{"compound": "RbCmS2", "space_group": "P63/mmc, #194", "method": "r²SCAN+rVV10", "electron DOS effective mass [m₀]": 1.0, "N_c at room temperature [per cm³]": 2.6e+19, "ΔE to next CB (same spin) [eV]": 0.00, "valence-band hole effective mass [m₀]": 1.0, "density-of-states mass m_d* for holes [m₀]": 2.3, "N_v at room temperature [per cm³]": 8.9e+19}
{"compound": "a-HfO2–ZrO2–SiO2–TiO2 (76 mol% HfO2, 11 mol% ZrO2, 7 mol% SiO2, 6 mol% TiO2)", "method": "r²SCAN+rVV10", "remark": "a learned potential made the glass", "dens. [g cm⁻³]": 8.330, "elastic modulus (E) [GPa]": 149.959, "mean cation coordination number": 6.302, "average bond distance [Å]": 2.084, "formation energy [eV per atom]": -3.645}
{"compound": "Cr2Te3V", "space_group": "P63/mcm, #193", "method": "r²SCAN+rVV10", "heat of formation [eV per atom]": -0.4}
{"compound": "Mg2SiZn", "space_group": "Amm2, #38", "method": "r²SCAN", "lightness (L*)": 78, "CIELAB a*": -1, "b* (CIELAB color)": -2, "CIELAB chroma C*": 3}
{"compound": "Cs2O4Os", "space_group": "Cmcm, #63", "method": "r²SCAN+rVV10", "cell volume per atom [Å³ per atom]": 24}
{"compound": "Ru2CuAl6", "space_group": "P-3m1", "method": "PET-OMAD-S (machine-learned potential)", "lowest ω_opt(Γ) (< 0 if imaginary) [1/cm]": 63.25}
{"compound": "Ba3IrO6Y", "space_group": "R-3c, #167", "system": "temp. 300 K", "method": "r²SCAN", "phonon frequency at which cumulative κ_lat reaches 50% of the total [1/cm]": 61, "phonon frequency at which cumulative κ_lat reaches 90% of the total [1/cm]": 158}
{"compound": "KLiNb2O6", "space_group": "R3m", "method": "r²SCAN+D3(BJ)-ATM", "remark": "without LO-TO splitting", "highest Γ-point phonon frequency [1/cm]": 934}